Computed values

## Ag2CdSSe3Si (Cm)
ensemble Monte Carlo (on r²SCAN's valleys corrected by HSE06) results
drop in electron drift velocity from its peak to its value at twice the peak field: 29 %
maximum of the electron velocity–field curve: 1.68 10⁷ cm/s
field E at which electron v_d reaches 90% of v_max: 25 kV/cm
longitudinal electron mobility (∥ E, Monte Carlo): 680 cm²/(V s)
field E_peak of maximum electron drift velocity: 34 kV/cm
average electron energy at 100 kV/cm: 0.830 eV